DFT results

Hg3S2Se in P3m1
functional: DFT-LDA
unit cell volume: 154.6 Å³
number of atoms in the cell: 6
volume per atom: 25.77 Å³

PbBi6Te10 in R-3m
functional: r2SCAN+rVV10
unit cell volume (hexagonal axes): 1779 Å³
number of atoms in the cell: 51

RuCo5Cu2 in Immm
functional: SevenNet-l3i5 (machine-learned potential)
unit cell volume: 182.3 Å³
number of formula units Z: 2

orthorhombic yttrium fluoride
functional: vdW-DF-cx
unit cell volume (16 atoms): 191.0 Å³
volume per atom: 11.94 Å³

Sr4Fe2Ti2O11 in Cc
functional: r2SCAN meta-GGA
unit cell volume (Z = 4): 968.2 Å³

orthorhombic PrFeO3
functional: r2SCAN+U
unit cell volume: 241.8 Å³
number of formula units Z: 4

BSeCl in Amm2
functional: r2SCAN+D3(BJ)
unit cell volume: 146.3 Å³
number of formula units Z: 2
volume per atom: 24.39 Å³

Y3Sc2In2N7 in I4/mmm
functional: HSE12s
unit cell volume (Z = 2): 364.9 Å³